Simulation summary

| crystal | symmetry | case | measured | method | remark | result |
|---|---|---|---|---|---|---|
| Nb3S4 | P63/m | - | - | DFT (r2SCAN) | - | constant-pressure heat capacity at room temperature 156.1 J/(mol K); specific heat c at room temperature 0.384 J/g·K; electronic part of the specific heat 2.1 J/(mol K) |
| MnIrPt14 | Amm2 | - | - | DFT (r2SCAN) | - | formation energy relative to the convex hull 59 meV/atom; E_coh per atom 5.69 eV atom⁻¹; DOS(E_F) 1.51 per eV per atom; bare electronic specific heat coefficient γ 56.8 mJ/(mol K²); ρ 20.35 g cm⁻³; formation energy with SOC -0.073 eV atom⁻¹ |
| Cr5Si | P-3m1 | - | - | PBEsol+DMFT | - | Sommerfeld coefficient γ 12.588 mJ/(mol K²) |
| Ca4Co3Ir3Pb2 | R-3m | +2% biaxial strain in the (0001) plane | - | PBEsol+DMFT | - | Sommerfeld coefficient γ 231.7 mJ/(mol K²) |
| YScHfSe5 | C2 | - | - | a learned potential, harmonic, at constant volume, without any electrons' part, on a structure that the potential relaxed and DFT didn't | - | constant-volume heat capacity C_V at 298 K (MLIP, harmonic approximation) 189.6 J/(mol K) |
| TiV3C2AsP | Cm | - | - | PBEsol+DMFT | - | Sommerfeld coefficient γ 8.072 mJ/(mol K²) |
| YSc3Cu2 | Pmc21 | - | - | DFT (r2SCAN) | - | formation energy relative to the convex hull 62 meV/atom; E_coh per atom 4.13 eV atom⁻¹; DOS(E_F) 0.87 per eV per atom; bare electronic specific heat coefficient γ 12.36 mJ/(mol K²); ρ 4.53 g cm⁻³ |
| Ti2NbB4 | Immm | - | - | PBEsol+DMFT | - | Sommerfeld coefficient γ 5.810 mJ/(mol K²) |
| RbMoTeO6 | P312 | +1% uniaxial strain along [0001], other dimensions held | - | PBEsol+DMFT | - | Sommerfeld coefficient γ 7.596 mJ/(mol K²) |
| Eu5Cr2O12 | C2/m | - | - | DFT (r2SCAN) | - | formation energy relative to the convex hull 36 meV/atom; E_coh per atom 5.56 eV atom⁻¹; DOS(E_F) 0.27 per eV per atom; bare electronic specific heat coefficient γ 12.0 mJ/(mol K²); ρ 6.93 g cm⁻³ |
| ordered NiS0.5Se1.5 | C2/m | - | - | PBEsol+DMFT | - | Sommerfeld coefficient γ 3.492 mJ/(mol K²) |
| ZnInGaO4 | R3m | - | ZnInGaO4 (amorphous): density = 5.9 g/cm³ (film, X-ray reflectivity) | DFT (r2SCAN) | - | mean atomic volume V_at (T = 300 K) 11.76 Å³ per atom; ρ(300 K) 6.33 g cm⁻³; static bulk modulus 181 GPa; K(T = 0 K) 176 GPa; K(T = 300 K) 174 GPa; constant-pressure heat capacity at room temperature 137.2 J/(mol K) |
| a-Zn22.7Mg14.2In5.7Ga4.7O52.6 | - | - | - | r2SCAN+rVV10 | a learned potential made the glass | S_vib at room temperature 2.51 k_B per atom; vibrational zero-point energy 63.4 meV/atom |
| Ni3Ir2Pt2 | C2/m | - | - | DFT (r2SCAN) | - | formation energy relative to the convex hull 83 meV/atom; E_coh per atom 5.65 eV atom⁻¹; DOS(E_F) 1.13 per eV per atom; bare electronic specific heat coefficient γ 18.62 mJ/(mol K²); ρ 17.09 g cm⁻³; formation energy with SOC -0.001 eV atom⁻¹ |
| MgBe2Te3 | Cc | - | - | PET-OMAD-S (machine-learned potential) | - | minimum optical phonon frequency ω_min at the Γ point (imaginary modes negative) 52.68 cm⁻¹; mean linear thermal expansivity at room temperature 7.750 ppm/°C; mode-averaged Grüneisen parameter at room temperature 0.792; constant-pressure heat capacity at room temperature 131.34 J/(mol K); third-law entropy at 298.15 K 184.44 J/(mol K) |
| Ba4GdMn3O12 | R-3m | - | - | r2SCAN+U | - | formation energy relative to the convex hull 15 meV/atom; DOS(E_F) 0.48 per eV per atom; bare electronic specific heat coefficient γ 22.4 mJ/(mol K²); ρ 6.30 g cm⁻³ |